crystal  symmetry  system  functional  remark  result
rubidium thallium oxide RbTlO2  #166  -  r²SCAN  -  electron effective mass 0.32 m0
lanthanum bismuth selenide LaBi3Se6  #11  Vac_Se defect, 2e position (0.57, 0.25, 0.4), grown under conditions most conducive to this defect  r²SCAN+rVV10 with HSE06 band edges  further charges may be stable  E_form (EF at midgap) 1.26 eV
RbSmS2(10-14) grown on BaSnO3(110)  -  -  r²SCAN+rVV10  -  work per unit area to separate the interface into two free surfaces 0.806 J m-2; minimum distance across the interface d_min 2.32 angstrom; interface dipole barrier -0.225 eV
titanium nickel silicide Ti3NiSi3  #12  -  r²SCAN  -  modulus of rigidity (G) 83 GPa; elastic modulus 214 GPa